DFT results

bcc sulfur hexafluoride (Im$\bar{3}$m, #229), at 2 gigapascals by HSE06+BSE -> binding energy E$_{bind}$ of the lowest momentum-direct exciton 4.444 eV, lowest bright exciton energy 6.833 eV, n(589 nm) with excitonic effects 1.417
Ir$_{4}$ZnAl$_{3}$ (R$\bar{3}$m, #166) by r2SCAN -> bulk modulus 248 GPa
Tb2FeSi2 (C2/m) by HSE06 (remark: 4f levels left out) -> calculated energy gap 0.00 eV
Ba$_{2}$SnTe$_{2}$F$_{2}$ (P$\bar{4}$m2, #115) by HSE06 -> calculated energy gap 1.49 eV
VB$_{2}$ on GaN(000$\bar{1}$) by r²SCAN with HSE06 band edges (remark: this method failed its lab check) -> E$_{c}$ − E$_{F}$ at the interface 0.77 eV, E$_{F}$ − E$_{v}$ at the interface 2.39 eV
Mg3SbN (Pm-3m) by r²SCAN+rVV10 -> mass per unit volume 4.26 g cm⁻³, formation energy ΔE$_{cp}$ relative to the most competing phases -57 meV/atom, atomisation energy per atom 3.39 eV per atom
Fe$_{2}$Pt$_{3}$Pd$_{7}$ (C2/m, #12) by MACE-MPA-0 (machine-learned potential) -> cell volume per atom 15.1 A^3/atom
Zn$_{2}$Ge$_{3}$O$_{8}$ (C2/m, #12), electrons by r²SCAN+SOC -> (PF/τ)_max (300 K) 2.2 ×10¹⁰ W/(m K² s), (PF/τ)_max (600 K) 6.2 ×10¹⁰ W/(m K² s), (PF/τ)_max (900 K) 11 ×10¹⁰ W/(m K² s)
Cs$_{3}$Au$_{2}$I (Immm, #71), [001] axis strained uniaxially by -1% by PBEsol -> lowest zone-center optical phonon frequency (negative if imaginary) 24.90 cm^-1
Ba$_{8}$Pd$_{2}$In (C2/m, #12) by r2SCAN -> 5p orbital population per In atom (occupied states) 3.4, mean energy of the filled indium 5p states measured from the Fermi level -0.79 eV
LiPbInCl$_{6}$ (P$\bar{3}$1c, #163) by r²SCAN+rVV10 -> Li-site V$_{zz}$ 0.00 ×10²¹ V/m², Pb-site V$_{zz}$ -1.56 ×10²¹ V/m², electric field gradient asymmetry η at the lead nucleus 0.00, In-site V$_{zz}$ 0.37 ×10²¹ V/m², electric field gradient asymmetry η at the indium nucleus 0.00, abs(C$_{Q}$) for In 6.91 MHz
Ba3Al2Ge2 (Immm) by r2SCAN -> EPC constant λ 0.35, share of the total EPC constant due to the three lowest-frequency phonon branches 14 %, superconducting transition temperature 0.00 K, superconducting critical temperature T$_{c}$ (anisotropic calculation) 0.00 K, electronic specific heat coefficient γ including electron-phonon enhancement 8.9 mJ/(K² mol of formula units), electronic density of states N(E$_{F}$) for both spin directions 0.40 per eV per atom